DFT-PBEsol run on tetragonal V2PdGa (P4/mmm) finished: unit cell volume = 54.10 Å³, number of atoms in the cell = 4